DFT results

full-Heusler Ba2AuSb / DFT-PBEsol / volume of the conventional unit cell: 534.9 Å³ / number of formula units Z: 4 / volume per atom: 33.43 Å³
CuTePSe [R3m] / DFT-r2SCAN / volume of the conventional unit cell (hexagonal axes, 12 atoms): 290.7 Å³